Formula	Theory	Remark	log10 of the impurity diffusion coefficient in cm² s⁻¹
Au in Cu at 620 °C and −1.5 GPa	PBEsol barriers and modes in the five-frequency model	positive pressure is hydrostatic tension	-13.83